Simulation summary

Task: estimate the r2SCAN meta-GGA result for Ta4WMo5 (space group P4/mmm).
Answer: energy above hull (E_hull) 13 meV/atom, cohesive energy per atom 6.97 eV/atom, D(EF) 0.47 per eV per atom, bare Sommerfeld coefficient 11.0 mJ/(mol K²), density ρ 14 g/cm^3 and formation energy E_f calculated with spin–orbit coupling (SOC) -0.184 eV/atom